Simulation summary

HSE06 hybrid DFT predicts that Ti16Ge8O47Se (P1) has a calculated band gap with spin-orbit coupling of 3.83 eV, a density of 2.54 g/cm³ and an energy above competing phases of 61 meV/atom.

r2SCAN meta-GGA predicts that Ga2GeO4 (Ama2) (remark: signs depend on the cell's orientation) has an ions' part of the Pockels coefficient (r51) of 3.62 pm/V, an ions' part of the Pockels coefficient (r33) of 1.80 pm/V, an ions' part of the Pockels coefficient (r13) of 1.55 pm/V, an ions' part of the Pockels coefficient (r23) of 1.60 pm/V and an ions' part of the Pockels coefficient (r42) of 1.20 pm/V.